Crystal & Symmetry & System & Method & Result \\
\hline
MoSi2-type Ti$_2$Pd & I4/mmm & - & DFT-PBEsol & lowest q = 0 optical phonon frequency ν$_{opt}$ (minus sign if imaginary) 157.0 cm^-1; ρ$_{ab}$ (phonon-limited, 300 K) 13.87 uOhm cm; phonon-limited resistivity along the c axis at room temperature 17.96 uOhm cm; EPC constant λ 0.284; electron mean free path λ (300 K) 7.986 nm \\
Cr$_3$GaO & Pm-3m & at 5 GPa & DFT-PBEsol & lowest q = 0 optical phonon frequency ν$_{opt}$ (minus sign if imaginary) 58.78 cm^-1 \\